GaSiAsS (P3m1) was studied in r²SCAN+rVV10, where its rms displacement at 298 K (Ga, c) equals 0.118 Å, its rms displacement at 298 K (Ga, perpendicular to c) equals 0.096 Å, its rms displacement at 298 K (Si, c) equals 0.117 Å, its rms displacement at 298 K (Si, perpendicular to c) equals 0.090 Å, its rms displacement at 298 K (As, c) equals 0.118 Å and its rms displacement at 298 K (As, perpendicular to c) equals 0.089 Å.

K3ZnH5 (I4/mcm) was studied in DFT-r2SCAN, where its rms displacement at 298 K (K, c) equals 0.156 Å, its rms displacement at 298 K (K, perpendicular to c) equals 0.163 Å, its rms displacement at 298 K (Zn, c) equals 0.120 Å, its rms displacement at 298 K (Zn, perpendicular to c) equals 0.140 Å, its rms displacement at 298 K (H, c) equals 0.217 Å and its rms displacement at 298 K (H, perpendicular to c) equals 0.225 Å.

Within DFT-r2SCAN, CdMg$_6$O$_8$Zn (P4/mmm, No. 123) is found to have a rms displacement at 298 K (O, c) of 0.070 Å and a rms displacement at 298 K (O, perpendicular to c) of 0.071 Å.

Within DFT-r2SCAN, Pb2UO2(PO4)2 (P-1) is found to have a rms displacement at 298 K (P, a) of 0.079 Å, a rms displacement at 298 K (P, b) of 0.094 Å, a rms displacement at 298 K (P, c) of 0.090 Å, a rms displacement at 298 K (O, a) of 0.112 Å, a rms displacement at 298 K (O, b) of 0.124 Å and a rms displacement at 298 K (O, c) of 0.126 Å.